DFT results

LuCuIn3 [I4mm] by PBEsol -> volume of the conventional unit cell 217.5 Å³, number of atoms in the cell 10
HfBeZn [P-6m2] by r²SCAN -> unit-cell volume (6 atoms) 88.74 Å³
Nb4ZnSnC2 [P-6m2] by PBEsol -> unit-cell volume (8 atoms) 118.9 Å³
WSiP3 [R3m] by rev-vdW-DF2 -> unit cell volume (hexagonal axes) 538.5 Å³, number of atoms in the cell 30
K4TlNp3O12 [Im-3m] by r2SCAN+U -> unit cell volume 636.0 Å³, number of atoms in the cell 40, volume per atom 15.90 Å³
PdNiSi4 [R-3m] by PET-OMAD-S (machine-learned potential) -> unit-cell volume (hexagonal axes, 18 atoms) 260.8 Å³
BaPr2Te2F4 [I4/mmm] by r²SCAN -> unit cell volume (Z = 2) 393.5 Å³
Mn2Al [I4/mmm] by PBEsol -> unit cell volume 67.72 Å³, number of formula units Z 2, volume per atom 11.29 Å³
SrPdIn [C2/m] by r2SCAN+SOC -> unit cell volume 309.2 Å³, number of atoms in the cell 12
YScTaNbO8 [P2] by r²SCAN -> cell volume 146.0 Å³, number of atoms in the cell 12
Ag2Au9Sb [P4/mmm] by r²SCAN -> unit cell volume 217.4 Å³, number of formula units Z 1
LaNiRuGe2 [P4/nmm] by r²SCAN -> unit cell volume (10 atoms) 177.7 Å³
SiO2 [I-43m] by r²SCAN -> cell volume V 675.4 Å³, number of formula units Z 12
TiSiC2 [R3m] by SevenNet-l3i5 (machine-learned potential) -> unit cell volume (hexagonal axes, Z = 3) 143.6 Å³, volume per atom 11.97 Å³
MgAg2Al [Fm-3m] by PET-OMAD-S (machine-learned potential) -> unit-cell volume (Z = 4) 266.4 Å³
PdAu3 [I4/mmm] by PET-OMat-S (machine-learned potential) -> volume of the conventional unit cell 137.6 Å³, number of formula units Z 2, volume per atom 17.20 Å³
FeCo3Ge [Cmcm] by r²SCAN -> unit cell volume 229.2 Å³, number of atoms in the cell 20
Ca3CdO [Pm-3m] by PBEsol -> conventional cell volume 112.4 Å³, number of formula units Z 1
In2Sb2SeS [Pm] by r2SCAN+D3(BJ) -> unit cell volume (6 atoms) 191.3 Å³, volume per atom 31.88 Å³
Sc2OsRh [Fm-3m] by r2SCAN+rVV10 -> unit-cell volume (16 atoms) 260.5 Å³
BaAlBS4 [I222] by r²SCAN -> conventional cell volume (14 atoms) 330.7 Å³
InAlS3 [Cc] by HSE06+D3 -> unit cell volume 454.0 Å³, number of atoms in the cell 20, volume per atom 22.70 Å³
Ru3Co2Ni2 [R-3m] by r²SCAN -> unit cell volume (hexagonal axes, Z = 3) 257.5 Å³
IrPdNi2Si2 [P4mm] by r2SCAN+rVV10 -> unit cell volume (Z = 1) 73.42 Å³, volume per atom 12.24 Å³